Calculated properties

compound; symmetry; system; method; remark; result; observed
Sc2TiAl9; P4/mmm; -; r2SCAN; -; "energy above hull 12 meV/atom; cohesive energy 4.21 eV/atom; states at Fermi level 0.30 per eV per atom; unenhanced Sommerfeld coefficient 8.6 mJ/(mol K²); density 3.19 g/cm³"; -
YbMgSn; P-62m; -; r2SCAN; -; "energy above hull 0.0 meV/atom; cohesive energy 2.97 eV/atom; states at Fermi level 0.16 per eV per atom; unenhanced Sommerfeld coefficient 1.14 mJ/(mol K²); density 6.77 g/cm³; formation energy with spin-orbit coupling -0.628 eV/atom"; -
Li4Pr3Ge4; Immm; -; r2SCAN; -; "energy above hull 0.0 meV/atom; states at Fermi level 0.24 per eV per atom; unenhanced Sommerfeld coefficient 6.3 mJ/(mol K²); density 5.41 g/cm³"; -
Ti6MnGa2; P-62m; -; r2SCAN; -; "energy above hull 47 meV/atom; cohesive energy 4.40 eV/atom; states at Fermi level 0.92 per eV per atom; unenhanced Sommerfeld coefficient 19.62 mJ/(mol K²); density 5.49 g/cm³"; -
CoB; Pnma; -0.75% biaxial strain in the (100) plane; PBEsol+DMFT; -; electronic heat capacity coefficient γ 0.970 mJ/(mol K²); unstrained CoB (Pnma): Sommerfeld coefficient 0.66 mJ/(mol K²)
C₁₂H₁₈BaN₈O₁₀; C2, monoclinic; -; r²SCAN+rVV10; -; "isochoric heat capacity (50 K) 127 J/(mol K); isochoric heat capacity (100 K) 240 J/(mol K); isochoric heat capacity (200 K) 363 J/(mol K); isochoric heat capacity (298 K) 480 J/(mol K); isochoric heat capacity (600 K) 774 J/(mol K); isochoric heat capacity (1000 K) 965 J/(mol K)"; -
Mg4Pd2InAl; P-6m2; -; r2SCAN; -; "energy above hull 54 meV/atom; cohesive energy 3.09 eV/atom; states at Fermi level 0.32 per eV per atom; unenhanced Sommerfeld coefficient 5.92 mJ/(mol K²); density 4.95 g/cm³"; -
Co₅Ir; Amm2, orthorhombic; -; r2SCAN; -; "cohesive energy 5.09 eV/atom; states at Fermi level 0.80 per eV per atom; unenhanced Sommerfeld coefficient 11.34 mJ/(mol K²); density 11.78 g/cm³; formation energy with spin-orbit coupling 0.033 eV/atom"; -
glassy B₂O₃-Al₂O₃-SiO₂ (33.6 mol% Al₂O₃ and 31.9 mol% SiO₂, balance B₂O₃); -; -; r²SCAN+rVV10; a learned potential made the glass; "vibrational entropy at 300 K 1.60 k_B per atom; zero-point energy 109 meV/atom"; -
CaIrIn₅; P4/mmm, tetragonal; -; r2SCAN; -; "energy above hull 0.0 meV/atom; cohesive energy 3.44 eV/atom; states at Fermi level 0.32 per eV per atom; unenhanced Sommerfeld coefficient 5.32 mJ/(mol K²); density 8.20 g/cm³; formation energy with spin-orbit coupling -0.414 eV/atom"; -
CoNi12Ga3; P4/mmm; -; r2SCAN; -; "energy above hull 3 meV/atom; cohesive energy 4.53 eV/atom; states at Fermi level 0.57 per eV per atom; unenhanced Sommerfeld coefficient 21.4 mJ/(mol K²); density 9.21 g/cm³"; -
LaPd₂CuGa₂; Cmmm, orthorhombic; -; r2SCAN; -; "energy above hull 65 meV/atom; cohesive energy 4.28 eV/atom; states at Fermi level 0.64 per eV per atom; unenhanced Sommerfeld coefficient 9.00 mJ/(mol K²); density 8.64 g/cm³"; -
HfRuIrSi₂; I4̄m2, tetragonal; -; PBEsol+DMFT; -; electronic heat capacity coefficient γ 4.180 mJ/(mol K²); -
Co₂ZnGa; P4/mmm, tetragonal; -; r2SCAN; -; "energy above hull 57 meV/atom; cohesive energy 3.51 eV/atom; states at Fermi level 0.53 per eV per atom; unenhanced Sommerfeld coefficient 5.00 mJ/(mol K²); density 8.93 g/cm³"; -
amorphous Al52Si35Hf13 oxide; -; -; r²SCAN+rVV10; a learned potential made the glass; "vibrational entropy at 300 K 1.77 k_B per atom; zero-point energy 92.7 meV/atom"; -
BaGa₂Se₂S₂; Cccm, orthorhombic; -; r²SCAN+rVV10; -; "isochoric heat capacity (50 K) 58.1 J/(mol K); isochoric heat capacity (100 K) 108.5 J/(mol K); isochoric heat capacity (200 K) 149.8 J/(mol K); isochoric heat capacity (298 K) 162.4 J/(mol K); isochoric heat capacity (600 K) 171.5 J/(mol K); isochoric heat capacity (1000 K) 173.6 J/(mol K)"; -
La6Sn2ON; Fm-3m; -; r²SCAN+rVV10; -; "energy above hull 0.0 meV/atom; cohesive energy 5.46 eV/atom; states at Fermi level 0.77 per eV per atom; unenhanced Sommerfeld coefficient 18.1 mJ/(mol K²); density 7.05 g/cm³; formation energy with spin-orbit coupling -1.467 eV/atom"; -
BaLaMg₂In₂; P3̄m1, trigonal; -; r2SCAN; -; "energy above hull 6 meV/atom; cohesive energy 2.85 eV/atom; states at Fermi level 0.40 per eV per atom; unenhanced Sommerfeld coefficient 5.64 mJ/(mol K²); density 4.76 g/cm³"; -
orthorhombic Pb₂MgWO₆; -; -; r2SCAN; -; "vibrational entropy (50 K) 36 J/(mol K); vibrational entropy (100 K) 90 J/(mol K); vibrational entropy (200 K) 184 J/(mol K); vibrational entropy (298 K) 258 J/(mol K); vibrational entropy (600 K) 412 J/(mol K); vibrational entropy (1000 K) 535 J/(mol K)"; -
ZrIrIn; P-62m; -; r2SCAN; -; "energy above hull 4 meV/atom; cohesive energy 5.80 eV/atom; states at Fermi level 0.29 per eV per atom; unenhanced Sommerfeld coefficient 2.07 mJ/(mol K²); density 11.68 g/cm³; formation energy with spin-orbit coupling -0.727 eV/atom"; -
TaTeSe; P21/m; -; r²SCAN+rVV10; -; "energy above hull 47 meV/atom; cohesive energy 5.15 eV/atom; states at Fermi level 0.52 per eV per atom; unenhanced Sommerfeld coefficient 3.69 mJ/(mol K²); density 8.58 g/cm³; formation energy with spin-orbit coupling -0.633 eV/atom"; -
marcasite-type RuN₂; -; -; PBEsol+DMFT; -; electronic heat capacity coefficient γ 3.942 mJ/(mol K²); -
V₃PtB₄; Pmmm, orthorhombic; (001) plane strained biaxially by -1.5%; PBEsol+DMFT; -; electronic heat capacity coefficient γ 21.096 mJ/(mol K²); -
Hf₂VIn; P4/mmm, tetragonal; -; PBEsol+DMFT; -; electronic heat capacity coefficient γ 17.036 mJ/(mol K²); -
B19 TiPt; Pmma, orthorhombic; -; PBEsol+DMFT; -; electronic heat capacity coefficient γ 5.700 mJ/(mol K²); -
LaPd₈Bi₂; Immm, orthorhombic; -; r2SCAN; -; "energy above hull 104 meV/atom; cohesive energy 4.12 eV/atom; states at Fermi level 0.41 per eV per atom; unenhanced Sommerfeld coefficient 10.7 mJ/(mol K²); density 11.25 g/cm³; formation energy with spin-orbit coupling -0.326 eV/atom"; -
BaInReO₆; P6̄c2, hexagonal; temperature: 300; PET-OMAD, anharmonic (SCPH), at 300 K, on a structure that the potential relaxed and DFT didn't; -; "volume at 300 K by SCPH in a learned potential 15.93 Å³ per atom; vibrational entropy at 300 K by SCPH in a learned potential 217.8 J/(mol K)"; -
Gd₆NiTe₂; P6̄2m, hexagonal; -; r²SCAN+rVV10; -; "energy above hull 0.0 meV/atom; cohesive energy 4.77 eV/atom; states at Fermi level 0.65 per eV per atom; unenhanced Sommerfeld coefficient 13.86 mJ/(mol K²); density 8.60 g/cm³; formation energy with spin-orbit coupling -0.811 eV/atom"; -
Y₄AuPSe₂; P2/m, monoclinic; -; r2SCAN; -; "energy above hull 69 meV/atom; cohesive energy 5.25 eV/atom; states at Fermi level 0.50 per eV per atom; unenhanced Sommerfeld coefficient 9.36 mJ/(mol K²); density 6.34 g/cm³; formation energy with spin-orbit coupling -1.725 eV/atom"; -
Ti₂Ni₃Zn; P4/mmm, tetragonal; -; r2SCAN; -; "energy above hull 70 meV/atom; cohesive energy 4.48 eV/atom; states at Fermi level 0.87 per eV per atom; unenhanced Sommerfeld coefficient 12.24 mJ/(mol K²); density 7.28 g/cm³"; -
calcite-type InBO₃; -; -; r2SCAN; -; "vibrational entropy (50 K) 3.5 J/(mol K); vibrational entropy (100 K) 17.0 J/(mol K); vibrational entropy (200 K) 48.5 J/(mol K); vibrational entropy (298 K) 76.5 J/(mol K); vibrational entropy (600 K) 142.0 J/(mol K); vibrational entropy (1000 K) 199.0 J/(mol K)"; -
Y₃SnN; Pm3̄m, cubic; -; r2SCAN; -; "energy above hull 44 meV/atom; cohesive energy 5.28 eV/atom; states at Fermi level 0.54 per eV per atom; unenhanced Sommerfeld coefficient 6.35 mJ/(mol K²); density 6.03 g/cm³; formation energy with spin-orbit coupling -1.203 eV/atom"; -